Calculated properties

HSE gives C$_{15}$H$_{14}$CoN$_2$O$_4$ (P$\bar{1}$, No. 2) a computed monolayer bandgap E$_g$ of 2.83 eV.
HSE gives LiTi$_3$Cl$_8$ (Cm, No. 8) a computed monolayer bandgap E$_g$ of 0.80 eV.